Calculated properties

Compound  Functional  Remark  κAF at 300 K [W/mK]  α(300 K) [mm²/s]
a-Nb₀.₅₈Zr₀.₁₈Te₀.₂₄O₂.₂₉  r2SCAN+rVV10  a learned potential made the glass; this method failed its lab check; its conductivities tend to be low  0.736  0.337
a-Si₀.₆B₀.₂₇N₀.₁₃ (density 2.103 g/cm³)  r2SCAN+rVV10  a learned potential made the glass; this method failed its lab check; its conductivities tend to be low  0.703  0.414
a-Ti₀.₅₇Te₀.₄₃O₂  r2SCAN+rVV10  a learned potential made the glass; this method failed its lab check; its conductivities tend to be low  0.749  0.324
amorphous Al30Si30Y26P14 oxide  r2SCAN+rVV10  a learned potential made the glass; this method failed its lab check; its conductivities tend to be low  0.763  0.368
a-As₀.₂₁Sb₀.₄₆Se₀.₃₃  r2SCAN+rVV10  a learned potential made the glass; this method failed its lab check; its conductivities tend to be low  0.169  0.124
a-Si–C–H (85 at.% Si, 7 at.% C and 8 at.% H, density 2.114 g/cm³)  r2SCAN+rVV10  a learned potential made the glass; this method failed its lab check; its conductivities tend to be low  0.640  0.397
a-B–N–H (61 at.% B, 16 at.% N and 23 at.% H, density 2.078 g/cm³)  r2SCAN+rVV10  a learned potential made the glass; this method failed its lab check; its conductivities tend to be low  1.20  0.532
a-Ti₀.₆₇Bi₀.₃₃O₁.₈₃₅  r2SCAN+rVV10  a learned potential made the glass; this method failed its lab check; its conductivities tend to be low  0.867  0.356
amorphous Ge13Sb8Te79  r2SCAN+rVV10  a learned potential made the glass; this method failed its lab check; its conductivities tend to be low  0.137  0.120
a-Ti₀.₄₆Ge₀.₃₃Ta₀.₂₁O₂.₁₀₅  r2SCAN+rVV10  a learned potential made the glass; this method failed its lab check; its conductivities tend to be low  0.767  0.345
a-HfLaSiOxNy (Hf:La:Si = 50:39:11, O:N = 74:26)  r2SCAN+rVV10  a learned potential made the glass; this method failed its lab check; its conductivities tend to be low  0.699  0.316
a-Ta₀.₆₄Zr₀.₂Ti₀.₁₆O₂.₃₂  r2SCAN+rVV10  a learned potential made the glass; this method failed its lab check; its conductivities tend to be low  0.767  0.329
amorphous Zr63Si31Hf6 oxide  r2SCAN+rVV10  a learned potential made the glass; this method failed its lab check; its conductivities tend to be low  0.824  0.368
amorphous La53Te47 oxide  r2SCAN+rVV10  a learned potential made the glass; this method failed its lab check; its conductivities tend to be low  0.532  0.266